DFT results

β-W by r2SCAN → density 18.92 g/cm³, energy above competing phases 111 meV/atom, cohesive energy 7.86 eV/atom, states at Fermi level 0.30 per eV per atom; vs experiment: density 19 g/cm³ (β (A15)); W (Im-3m): cohesive energy 200 kcal/mol, or 8.67 eV per atom (0 K)
Ba2Si(BF4)2F6 (C2/m, no. 12) by r2SCAN → density 4.03 g/cm³, energy above competing phases 19 meV/atom, cohesive energy 5.38 eV/atom
amorphous Ta60Nb30Y10 oxide by r2SCAN+rVV10 (remark: a learned potential made the glass) → density 6.28 g/cm³
C22H42Cl4N4Pd (C2/m, no. 12) by r2SCAN+rVV10 → density 1.52 g/cm³
Ge4Te3Se (P2/c, no. 13) by r2SCAN+rVV10 → density 6.04 g/cm³
CrAlF6 (P4/mmm), P4/mmm order with 33% unlike pairs by HSE06 → density 3.134 g/cm³, mean distance to the nearest neighbour 1.832 Å
MnCo2AlGe2 (P-3m1, no. 164) by r2SCAN → density 7.32 g/cm³, energy above competing phases 181 meV/atom, cohesive energy 4.12 eV/atom, states at Fermi level 0.44 per eV per atom
Hf2MoPd (P4/mmm) by r2SCAN → density 12.86 g/cm³, energy above competing phases -28 meV/atom, cohesive energy 6.07 eV/atom, states at Fermi level 0.61 per eV per atom
a-Te0.76As0.16In0.08 by r2SCAN+rVV10 (remark: a learned potential made the glass) → density 5.57 g/cm³
Ni9O10 (P-1, no. 2) by r2SCAN → density 6.50 g/cm³, energy above competing phases 34 meV/atom, cohesive energy 4.83 eV/atom
amorphous silicon calcium oxynitride (Si0.74Ca0.26O0.963N0.518) by r2SCAN+rVV10 (remark: a learned potential made the glass) → density 2.752 g/cm³, Young's modulus 104.669 GPa, mean coordination of the cations 4.523, mean bond length 1.938 Å, formation energy -2.382 eV/atom
RuSi2As4 (Pbca, no. 61), non-spin-polarized by r2SCAN+rVV10 → density 5.76 g/cm³, cohesive energy 4.29 eV/atom
amorphous Hf64Lu36 oxynitride with 50% N by r2SCAN+rVV10 (remark: a learned potential made the glass) → density 9.85 g/cm³
AgHCl2 (R3m, no. 160) by r2SCAN+rVV10 → density 3.45 g/cm³, energy above competing phases 66 meV/atom, cohesive energy 2.62 eV/atom
HfCrSi (Pnma, no. 62) by r2SCAN → density 9.04 g/cm³, energy above competing phases -27 meV/atom, cohesive energy 5.44 eV/atom, states at Fermi level 0.53 per eV per atom
Fe0.69B0.26Ta0.05 metallic glass by r2SCAN (remark: a learned potential made the glass) → density 8.05 g/cm³
Ca7MgZn8O16 (Pmn21), no spin by r2SCANh → density 4.81 g/cm³
amorphous In18Ga8Te74 by r2SCAN+rVV10 (remark: a learned potential made the glass) → density 5.662 g/cm³, Young's modulus 22.8 GPa, mean coordination 3.03, mean bond length 2.825 Å, formation energy -0.170 eV/atom
SrOs4B4 (P42/n, no. 86) by r2SCAN → density 12.77 g/cm³, energy above competing phases 20 meV/atom, cohesive energy 6.79 eV/atom, states at Fermi level 0.70 per eV per atom
Ba4SbTe2I (Cmme, no. 67) by HSE06 → density 4.929 g/cm³, mean distance to the nearest neighbour 3.478 Å, lattice constant a 10.03 Å, lattice constant b 14.07 Å, lattice constant c 10.06 Å
K2CaSnF6 (Pc) by r2SCAN+rVV10 → density 3.42 g/cm³, cohesive energy 4.45 eV/atom
Pd2HfTaSe6 (Cm, no. 8) by r2SCAN+rVV10 → density 7.64 g/cm³, energy above competing phases 69 meV/atom, cohesive energy 4.87 eV/atom, states at Fermi level 0.21 per eV per atom
Bi2AsSe (R-3m) by r2SCAN+rVV10 → density 8.75 g/cm³, energy above competing phases 97 meV/atom, cohesive energy 2.82 eV/atom, states at Fermi level 0.48 per eV per atom
Na2Sn(SeO4)2 (R-3m, no. 166) by r2SCAN → density 4.29 g/cm³, energy above competing phases 215 meV/atom, cohesive energy 3.75 eV/atom
BaIn6 (P4/nbm, no. 125) by r2SCAN → density 6.56 g/cm³
a-Ti0.44Si0.33Ta0.23O2.12 by r2SCAN+rVV10 (remark: a learned potential made the glass) → density 4.22 g/cm³
ZrSnO4 (Cmmm, no. 65) by r2SCAN → density 6.06 g/cm³, energy above competing phases 41 meV/atom, cohesive energy 6.15 eV/atom
smithsonite (ZnCO3) by optB86b-vdW → density 4.40 g/cm³, energy above competing phases -91 meV/atom; vs experiment: density 4.3 g/cm³ (smithsonite)
BaPd4B (Pnma, no. 62) by r2SCAN → density 9.12 g/cm³, energy above competing phases -62 meV/atom, cohesive energy 4.63 eV/atom, states at Fermi level 0.22 per eV per atom
LuCu3CrTc3O12 (R-3, no. 148) by r2SCAN+U → density 7.24 g/cm³, energy above competing phases 42 meV/atom
HoTi2Al (R-3m, no. 166) by r2SCAN → density 5.82 g/cm³, energy above competing phases 84 meV/atom, states at Fermi level 0.74 per eV per atom
Mn6Fe3Co2Ni (Cm, no. 8), ordering with Cm symmetry, 33% of pairs unlike by r2SCAN → density 9.190 g/cm³, mean distance to the nearest neighbour 2.381 Å, lattice constant a 8.904 Å, lattice constant b 7.302 Å, lattice constant c 8.534 Å, β of the conventional cell 118.6 °